DFT results

formula & space group & functional & result \\
\hline
CoRu$_3$Mo$_3$ & R3m & PET-OMat-S (machine-learned potential) & unit cell volume (hexagonal axes) 299.4 Å³; number of atoms in the cell 21 \\
Ni & Im-3m & r²SCAN+rVV10 & unit cell volume 20.97 Å³; number of atoms in the cell 2 \\